Calculated properties

La<sub>5</sub>Ir<sub>2</sub>Pt in Cmcm / r²SCAN / N(E<sub>F</sub>) with SOC 0.62 per eV per atom / cohesive energy E<sub>c</sub> including the spin-orbit interaction 5.38 eV per atom
Au<sub>8</sub>SnSb<sub>6</sub> in P-1 / r²SCAN / N(E<sub>F</sub>) with SOC 0.31 per eV per atom
Li<sub>3</sub>Ag<sub>2</sub>NpS<sub>6</sub> in C2/m / r²SCAN / N(E<sub>F</sub>) with SOC 0.27 per eV per atom
AgPdTeO<sub>6</sub> in P-31c / r²SCAN / N(E<sub>F</sub>) with SOC 0.32 per eV per atom
SrAu<sub>2</sub>Al<sub>2</sub> in I4/mmm / r²SCAN / N(E<sub>F</sub>) with SOC 0.46 per eV per atom
HfMn<sub>2</sub>Al<sub>10</sub> in Cmcm / r²SCAN / N(E<sub>F</sub>) with SOC 0.48 per eV per atom / cohesive energy E<sub>c</sub> including the spin-orbit interaction 3.94 eV per atom
CuVTe<sub>2</sub> in P2<sub>1</sub>/m / r²SCAN / N(E<sub>F</sub>) with SOC 0.19 per eV per atom
La<sub>3</sub>IrZn<sub>3</sub> in C2/m / r²SCAN / N(E<sub>F</sub>) with SOC 0.83 per eV per atom / cohesive energy E<sub>c</sub> including the spin-orbit interaction 3.65 eV per atom
PtAu2In6 in Immm / r²SCAN / N(E<sub>F</sub>) with SOC 0.31 per eV per atom
MnNi<sub>7</sub>As<sub>2</sub>Te<sub>2</sub> in I4/mmm / r²SCAN / N(E<sub>F</sub>) with SOC 0.48 per eV per atom
SrAu<sub>2</sub>In<sub>6</sub> in P4/mmm / r²SCAN / N(E<sub>F</sub>) with SOC 0.40 per eV per atom
CaHf<sub>3</sub>N<sub>4</sub> in P6<sub>3</sub>/mmc / r²SCAN / N(E<sub>F</sub>) with SOC 0.19 per eV per atom / cohesive energy E<sub>c</sub> including the spin-orbit interaction 6.76 eV per atom
V<sub>4</sub>W<sub>3</sub>Ru in Pmmm / r²SCAN / N(E<sub>F</sub>) with SOC 0.43 per eV per atom / cohesive energy E<sub>c</sub> including the spin-orbit interaction 6.11 eV per atom
Mg<sub>2</sub>Pd<sub>2</sub>Pt<sub>3</sub> in C2/m / r²SCAN / N(E<sub>F</sub>) with SOC 0.59 per eV per atom
Zr<sub>2</sub>IrZn<sub>6</sub> in P-3m1 / r²SCAN / N(E<sub>F</sub>) with SOC 0.38 per eV per atom / cohesive energy E<sub>c</sub> including the spin-orbit interaction 3.28 eV per atom
Cs2TeCl in Cmcm / r2SCAN+rVV10 / N(E<sub>F</sub>) with SOC 0.12 per eV per atom
Mg<sub>5</sub>Ir<sub>6</sub>Sn in Cmmm / r²SCAN / N(E<sub>F</sub>) with SOC 0.46 per eV per atom
RhPt<sub>3</sub>In in Cmcm / r²SCAN / N(E<sub>F</sub>) with SOC 0.79 per eV per atom
Ni<sub>3</sub>Sn<sub>4</sub> in C2/m / r²SCAN / N(E<sub>F</sub>) with SOC 0.40 per eV per atom
Sr3Pd2Sb4 in C2/m / r2SCAN+rVV10 / N(E<sub>F</sub>) with SOC 0.34 per eV per atom
SrMg<sub>4</sub>Sn<sub>3</sub> in P4/mmm / r²SCAN / N(E<sub>F</sub>) with SOC 0.12 per eV per atom
MgAg<sub>4</sub>Sb<sub>2</sub> in R-3m / r²SCAN / N(E<sub>F</sub>) with SOC 0.21 per eV per atom
Li<sub>4</sub>Au<sub>2</sub>CdGe in P-4m2 / r²SCAN / N(E<sub>F</sub>) with SOC 0.28 per eV per atom
HfPd<sub>5</sub>As in P4/mmm / r²SCAN / N(E<sub>F</sub>) with SOC 0.39 per eV per atom